Computed values

| Formula | Functional | log₁₀ of the valence-band hole concentration in cm⁻³ |
|---|---|---|
| GaSb:Zn ([Zn] = 10^20.62 cm⁻³, growth temperature 700 °C, anion share 0.75) | r²SCAN | 20.62 |